{"compound": "Ag2TeO4", "space_group": "C2/m, monoclinic", "method": "DFT-r2SCAN", "CIELAB lightness L*": 50, "a* coordinate in CIELAB color space": 2, "b* (CIELAB color)": 0.00, "CIELAB chroma C*": 2}
{"compound": "Sr2Ca6IrPt", "space_group": "Fm-3m, cubic", "method": "DFT-r2SCAN", "CIELAB lightness L*": 76, "a* coordinate in CIELAB color space": 4, "b* (CIELAB color)": 0.00, "CIELAB chroma C*": 4}
{"compound": "YAuBi2", "space_group": "P4/nmm, tetragonal", "method": "r2SCAN+rVV10", "CIELAB lightness L*": 85, "a* coordinate in CIELAB color space": -2, "b* (CIELAB color)": 3, "CIELAB chroma C*": 3}
{"compound": "Cs2CdF5", "space_group": "P4/mmm, tetragonal", "method": "DFT-r2SCAN", "CIELAB lightness L*": 47, "a* coordinate in CIELAB color space": 8, "b* (CIELAB color)": -47, "CIELAB chroma C*": 48}
{"compound": "Zr3Ni5", "space_group": "Cmcm, orthorhombic", "method": "DFT-r2SCAN", "CIELAB lightness L*": 82, "a* coordinate in CIELAB color space": -1, "b* (CIELAB color)": 4, "CIELAB chroma C*": 4}
{"compound": "Y3Cu4Ge2", "space_group": "P-62m, hexagonal", "method": "DFT-r2SCAN", "CIELAB lightness L*": 74, "a* coordinate in CIELAB color space": -1, "b* (CIELAB color)": -2, "CIELAB chroma C*": 3}
{"compound": "Cu2InSi", "space_group": "P21/m, monoclinic", "method": "DFT-r2SCAN", "CIELAB lightness L*": 85, "a* coordinate in CIELAB color space": 1, "b* (CIELAB color)": -2, "CIELAB chroma C*": 2}
{"compound": "Ra2YIrO6", "space_group": "Fm-3m, cubic", "method": "DFT-r2SCAN", "CIELAB lightness L*": 52, "a* coordinate in CIELAB color space": -5, "b* (CIELAB color)": -2, "CIELAB chroma C*": 5}
{"compound": "B2 LiHg", "method": "DFT-r2SCAN", "CIELAB lightness L*": 89, "a* coordinate in CIELAB color space": 1, "b* (CIELAB color)": -3, "CIELAB chroma C*": 3}
{"compound": "Zr5Ir6In", "space_group": "Immm, orthorhombic", "method": "DFT-r2SCAN", "CIELAB lightness L*": 78, "a* coordinate in CIELAB color space": 1, "b* (CIELAB color)": 5, "CIELAB chroma C*": 5}
{"compound": "PdPt2Au9", "space_group": "P4/mmm", "method": "DFT-r2SCAN", "CIELAB lightness L*": 78, "a* coordinate in CIELAB color space": 6, "b* (CIELAB color)": 0.00, "CIELAB chroma C*": 6}
{"compound": "NbNi5", "space_group": "F-43m, cubic", "method": "DFT-r2SCAN", "CIELAB lightness L*": 82, "a* coordinate in CIELAB color space": 0.00, "b* (CIELAB color)": -2, "CIELAB chroma C*": 2}
{"compound": "Ca2Rh3CuGe4", "space_group": "P-4m2, tetragonal", "method": "DFT-r2SCAN", "CIELAB lightness L*": 80, "a* coordinate in CIELAB color space": 6, "b* (CIELAB color)": 12, "CIELAB chroma C*": 14}
{"compound": "Ca3Ni4Al2", "space_group": "C2/m, monoclinic", "method": "DFT-r2SCAN", "CIELAB lightness L*": 78, "a* coordinate in CIELAB color space": 3, "b* (CIELAB color)": 1, "CIELAB chroma C*": 4}
{"compound": "Pd8Cu2In", "space_group": "C2/m, monoclinic", "method": "DFT-r2SCAN", "CIELAB lightness L*": 83, "a* coordinate in CIELAB color space": 1, "b* (CIELAB color)": 4, "CIELAB chroma C*": 4}
{"compound": "Cu8Se3S3", "space_group": "R-3m, rhombohedral", "method": "DFT-r2SCAN", "CIELAB lightness L*": 47, "a* coordinate in CIELAB color space": -12, "b* (CIELAB color)": -17, "CIELAB chroma C*": 21}